orthorhombic CsGdMnO<sub>3</sub> (Cmcm) by r²SCAN+U shifted to the HSE06 gap => photon energy hν at the 1 per micron onset of direct absorption 3.68 eV, calculated blueshift of the absorption onset from the bandgap 0.65 eV, photon energy hν at the 10 per micron onset of direct absorption 4.65 eV, absorption coefficient at 589 nm from direct transitions 0.00 per μm, ideal PCE at 0.5 μm absorber thickness (direct transitions only) 0.6 %
monoclinic LiGd(CO<sub>3</sub>)<sub>2</sub> (C2/c) by r²SCAN shifted to the HSE06 gap => photon energy hν at the 1 per micron onset of direct absorption 7.03 eV, calculated blueshift of the absorption onset from the bandgap 0.36 eV, photon energy hν at the 10 per micron onset of direct absorption 8.39 eV, absorption coefficient at 589 nm from direct transitions 0.00 per μm, ideal PCE at 0.5 μm absorber thickness (direct transitions only) 0.0 %
monoclinic BaTiGe<sub>2</sub>O<sub>7</sub> (C2) by r²SCAN shifted to the HSE06 gap => photon energy hν at the 1 per micron onset of direct absorption 4.72 eV, calculated blueshift of the absorption onset from the bandgap 0.17 eV, photon energy hν at the 10 per micron onset of direct absorption 5.14 eV, absorption coefficient at 589 nm from direct transitions 0.00 per μm, ideal PCE at 0.5 μm absorber thickness (direct transitions only) 0.0 %
orthorhombic TlH<sub>2</sub>I (Pmmn) by r²SCAN+rVV10 shifted to the HSE06 gap => photon energy hν at the 1 per micron onset of direct absorption 3.61 eV, calculated blueshift of the absorption onset from the bandgap 0.05 eV, photon energy hν at the 10 per micron onset of direct absorption 3.85 eV, absorption coefficient at 589 nm from direct transitions 0.00 per μm, ideal PCE at 0.5 μm absorber thickness (direct transitions only) 0.8 %
orthorhombic K<sub>2</sub>CrCl<sub>5</sub>·H<sub>2</sub>O (Pnma) by r²SCAN+U shifted to the HSE06 gap => photon energy hν at the 1 per micron onset of direct absorption 4.40 eV, calculated blueshift of the absorption onset from the bandgap 0.11 eV, photon energy hν at the 10 per micron onset of direct absorption 4.79 eV, absorption coefficient at 589 nm from direct transitions 0.00 per μm, ideal PCE at 0.5 μm absorber thickness (direct transitions only) 0.0 %
triclinic C<sub>9</sub>H<sub>16</sub>ClNO<sub>5</sub> (P-1) by r²SCAN+rVV10 shifted to the HSE06 gap => photon energy hν at the 1 per micron onset of direct absorption 4.75 eV, calculated blueshift of the absorption onset from the bandgap 0.00 eV, photon energy hν at the 10 per micron onset of direct absorption 4.82 eV, absorption coefficient at 589 nm from direct transitions 0.00 per μm, ideal PCE at 0.5 μm absorber thickness (direct transitions only) 0.0 %
orthorhombic S (C222<sub>1</sub>) by r²SCAN+rVV10 shifted to the HSE06 gap => photon energy hν at the 1 per micron onset of direct absorption 2.80 eV, calculated blueshift of the absorption onset from the bandgap 0.18 eV, photon energy hν at the 10 per micron onset of direct absorption 2.94 eV, absorption coefficient at 589 nm from direct transitions 0.00 per μm, ideal PCE at 0.5 μm absorber thickness (direct transitions only) 6.5 %
triclinic PtB<sub>2</sub>S<sub>4</sub>O<sub>16</sub> (P-1) by r²SCAN+rVV10 shifted to the HSE06 gap => photon energy hν at the 1 per micron onset of direct absorption 6.34 eV, calculated blueshift of the absorption onset from the bandgap 1.86 eV, photon energy hν at the 10 per micron onset of direct absorption 6.63 eV, absorption coefficient at 589 nm from direct transitions 0.00 per μm, ideal PCE at 0.5 μm absorber thickness (direct transitions only) 0.0 %